Simulation summary

LDA predicts that cubic MgSiO3 perovskite has a unit cell volume (5 atoms) of 42.14 Å³. SevenNet-l3i5 (machine-learned potential) gives tetragonal PbAgTeF in P4/nmm a unit cell volume of 188.6 Å³, a number of atoms in the cell of 8 and a volume per atom of 23.57 Å³. r2SCAN gives monoclinic Co8Pt3 in C2/m a unit cell volume (22 atoms) of 268.8 Å³. HSE06+D3 gives orthorhombic Cs3Li2CuTe3 in Cmme a unit cell volume of 1115 Å³ and a number of formula units Z of 4.